Computed values

We ran r²SCAN+rVV10, harmonic on TeBr (C2/m) and found that its r2SCAN first phonon gap ω_top/ω_bottom (no gap = 1) is 1.05, its r2SCAN ZPE is 18.0 meV atom⁻¹ and its entropy of lattice vibrations at 298 K at the r2SCAN level is 96.4 J/(mol K).
When ZrTiN (Pmmn) is calculated with r²SCAN, the vib. entropy (50 K) is 3.3 J/(mol K), the vib. entropy (100 K) is 15.3 J/(mol K), the vib. entropy (200 K) is 42.0 J/(mol K), the vib. entropy (298 K) is 64.2 J/(mol K), the vib. entropy (600 K) is 110.4 J/(mol K) and the vib. entropy (1000 K) is 147.3 J/(mol K).
When NbPSe (Immm) is calculated with r²SCAN, the energy above the ground-state hull is 57 meV atom⁻¹, the cohesive energy of the solid is 4.95 eV atom⁻¹, the total DOS at the Fermi energy is 0.35 per eV per atom, the γ_band is 2.52 mJ/(mol K²) and the mass per unit volume is 6.38 g/cm^3.
We ran r²SCAN+rVV10 on CsHg2Br5 (P21/m) and found that its heat capacity at constant volume (50 K) is 135.2 J/(mol K), its heat capacity at constant volume (100 K) is 172.8 J/(mol K), its heat capacity at constant volume (200 K) is 191.2 J/(mol K), its heat capacity at constant volume (298 K) is 196.0 J/(mol K), its heat capacity at constant volume (600 K) is 198.4 J/(mol K) and its heat capacity at constant volume (1000 K) is 199.2 J/(mol K).
When Mg4Pd2Ag3 (P-3m1) is calculated with r²SCAN, the energy above the ground-state hull is 38 meV atom⁻¹, the cohesive energy of the solid is 3.01 eV atom⁻¹, the total DOS at the Fermi energy is 0.33 per eV per atom, the γ_band is 6.93 mJ/(mol K²) and the mass per unit volume is 6.91 g/cm^3.
We ran PBEsol+DMFT on ZrTiVO (Immm) and found that its γel is 9.128 mJ/(mol K²).
We ran r²SCAN on MgAu4Ge (C2/c) and found that its energy above the ground-state hull is 100 meV atom⁻¹, its cohesive energy of the solid is 3.39 eV atom⁻¹, its total DOS at the Fermi energy is 0.28 per eV per atom, its γ_band is 4.02 mJ/(mol K²), its mass per unit volume is 13.83 g/cm^3 and its SOC-corrected formation energy is -0.178 eV atom⁻¹.
We ran r²SCAN+rVV10 on Rb2Pt2RhS4 (Fmmm) and found that its energy above the ground-state hull is 52 meV atom⁻¹, its cohesive energy of the solid is 4.37 eV atom⁻¹, its total DOS at the Fermi energy is 0.13 per eV per atom, its γ_band is 2.70 mJ/(mol K²), its mass per unit volume is 6.06 g/cm^3 and its SOC-corrected formation energy is -0.795 eV atom⁻¹.
We ran r²SCAN on La12Co6Si (Im-3) and found that its energy above the ground-state hull is 98 meV atom⁻¹, its cohesive energy of the solid is 4.27 eV atom⁻¹, its total DOS at the Fermi energy is 0.66 per eV per atom, its γ_band is 29.6 mJ/(mol K²) and its mass per unit volume is 6.57 g/cm^3.
We ran PET-MAD, harmonic, on a structure that the potential relaxed and DFT didn't on Ta3Bi5 (Pmma) and found that its upper edge divided by lower edge of the lowest-frequency gap in the phonon spectrum computed with a machine-learning force field (1 without a gap) is 1, its MLIP zero-point energy E_ZPE is 15.8 meV atom⁻¹ and its S_vib (298 K, MLIP) is 403.2 J/(mol K).
We ran r²SCAN+rVV10 on Ba3Sb2 (P-3m1) and found that its heat capacity at constant volume (50 K) is 83.0 J/(mol K), its heat capacity at constant volume (100 K) is 111.5 J/(mol K), its heat capacity at constant volume (200 K) is 121.0 J/(mol K), its heat capacity at constant volume (298 K) is 123.0 J/(mol K), its heat capacity at constant volume (600 K) is 124.5 J/(mol K) and its heat capacity at constant volume (1000 K) is 124.5 J/(mol K).
We ran PBEsol+DMFT on YLuNi4Sb2 (P-3m1) (periodic 2/2 multilayer) and found that its γel is 22.760 mJ/(mol K²).